Calculated properties

Q: What does vdW-DF3-opt1 give for TaVSi2Sb2 (P4mm)?
A: The unit cell volume (Z = 1) is 103.3 Å³.

Q: What does r²SCAN give for titania (P3221)?
A: The unit cell volume is 178.0 Å³ and the number of atoms in the cell is 9.